| Compound | Space group | Method | Remark | ΔEf [eV/atom] |
|---|---|---|---|---|
| Ir7Sc3B2 | No. 65 | r2SCAN | - | -0.77 |
| Bi2As3P3S12 | No. 6 | LDA | doubtful: it includes the strain energy of another functional's geometry | -0.23 |